DFT results

Calculations on CaCu$_{5}$Si in P4/mmm with SCAN yield an electronic density of states near the Fermi level (within about 0.2 eV) of 0.247 states/eV per atom.